formula  space group  functional  result
orthorhombic ordered SrIn₀.₂₅Ga₀.₇₅  Pmm2  r²SCAN  elastic modulus c11 62.3 GPa; elastic modulus c12 22.7 GPa; elastic modulus c13 20.1 GPa; elastic modulus c22 44.0 GPa; elastic modulus c23 22.5 GPa; elastic modulus c33 43.9 GPa
orthorhombic NiMnVS₄  Imma  r²SCAN  elastic modulus c11 148 GPa; elastic modulus c12 39.3 GPa; elastic modulus c13 45.7 GPa; elastic modulus c22 144 GPa; elastic modulus c23 65.2 GPa; elastic modulus c33 137 GPa
orthorhombic La₂PtAuZn₄  Amm2  r²SCAN  elastic modulus c11 91.9 GPa; elastic modulus c12 83.2 GPa; elastic modulus c13 53.4 GPa; elastic modulus c22 141 GPa; elastic modulus c23 65.2 GPa; elastic modulus c33 153 GPa
monoclinic Hg₂CdSe₃  Cc  r²SCAN+rVV10  elastic modulus c11 75.7 GPa; elastic modulus c12 44.4 GPa; elastic modulus c13 40.1 GPa; elastic modulus c22 75.8 GPa; elastic modulus c23 40.1 GPa; elastic modulus c33 80.5 GPa
monoclinic VSbSe₄  C2/m  r²SCAN+rVV10  elastic modulus c46 -3.8 GPa
La3Mg2Zn9  Immm  r²SCAN  elastic modulus c44 35.7 GPa; elastic modulus c55 20.1 GPa; elastic modulus c66 38.4 GPa
ErFe4Al8  I4/mmm  r²SCAN  elastic modulus c11 286 GPa; elastic modulus c12 37.7 GPa; elastic modulus c13 43.0 GPa; elastic modulus c33 269 GPa; elastic modulus c44 72.7 GPa; elastic modulus c66 79.1 GPa
Sr2InS4  P-1  r²SCAN+rVV10  elastic modulus c11 78.1 GPa; elastic modulus c12 22.7 GPa; elastic modulus c13 24.3 GPa; elastic modulus c22 60.2 GPa; elastic modulus c23 38.3 GPa; elastic modulus c33 66.1 GPa
tetragonal LaRu₂Ga₂B  P4/mmm  r²SCAN  elastic modulus c11 349 GPa; elastic modulus c12 89.1 GPa; elastic modulus c13 57.5 GPa; elastic modulus c33 238 GPa; elastic modulus c44 79.6 GPa; elastic modulus c66 115 GPa
monoclinic Sr₃CuNb₂O₉  C2/m  r²SCAN  elastic modulus c44 59.1 GPa; elastic modulus c55 58.6 GPa; elastic modulus c66 71.2 GPa; elastic modulus c15 18.9 GPa; elastic modulus c25 11.3 GPa; elastic modulus c35 32.3 GPa
monoclinic Bi₃Te₂Se₂  C2/m  r²SCAN+rVV10  elastic modulus c11 44.7 GPa; elastic modulus c12 22.4 GPa; elastic modulus c13 20.7 GPa; elastic modulus c22 40.9 GPa; elastic modulus c23 25.9 GPa; elastic modulus c33 59.4 GPa
Sr3B6O11F2  P21  r²SCAN  elastic modulus c46 14.4 GPa